Computed values

When MgZn$_4$Se$_5$ (I-4, tetragonal) is calculated with r2SCAN, the cell volume V is 468.5 Å³, the number of formula units Z is 2 and the volume per atom is 23.42 Å³. When Rb$_2$CrO$_4$ (dirubidium chromate) (P-3m1, trigonal) is calculated with r2SCAN, the volume of the unit cell (14 atoms) is 272.2 Å³ and the volume per atom is 19.44 Å³.